First-principles data

crystal, space group, functional, calculated energy difference ΔE (absorption onset minus band gap) [eV], photon energy at which the direct absorption coefficient reaches 10 μm⁻¹ [eV], "linear absorption coefficient (direct transitions, 589 nm) [per μm]", ideal solar cell efficiency for a 0.5 μm thick absorber with direct absorption only [%]
tetragonal Ru2Si3, -, r2SCAN shifted to the HSE06 gap, 0.74, 1.78, 26, 15.1
NpRb2I5Cl, "I4mm, No. 107", r2SCAN+rVV10 shifted to the HSE06 gap, 0.09, 3.19, 0.00, 16.6
CrMnTl2F6, "I4/mmm, No. 139", r2SCAN+U shifted to the HSE06 gap, 0.73, 5.51, 0.00, 2.2
C12H11BrN2O2, P-1, r2SCAN+rVV10 shifted to the HSE06 gap, 0.01, 3.44, 0.00, 1.7
YCeLiS4, "Imma, No. 74", r2SCAN+rVV10 shifted to the HSE06 gap, 0.17, 2.73, 0.00, 13.5
KLi6IrO6, R-3m, r2SCAN shifted to the HSE06 gap, 0.09, 1.83, 5.9, 19.3
TaUCsS6, "P312, No. 149", r2SCAN+rVV10 shifted to the HSE06 gap, 0.22, 2.43, 1.8, 18.5
IrRhTi2As2, "Pm, No. 6", r2SCAN shifted to the HSE06 gap, 0.44, 2.67, 0.16, 14.7
KTlZrTe3, P21/m, r2SCAN+rVV10 shifted to the HSE06 gap, 0.26, 1.29, 25, 17.8
LaMg2CrH8, P-3m1, r2SCAN shifted to the HSE06 gap, 0.83, 2.03, 14, 11.3
CdLaPO, "R-3m, No. 166", r2SCAN shifted to the HSE06 gap, 0.56, 3.03, 0.00, 8.3
TlNb2PS10, Pc, r2SCAN+rVV10 shifted to the HSE06 gap, 0.21, 3.25, 0.00, 14.1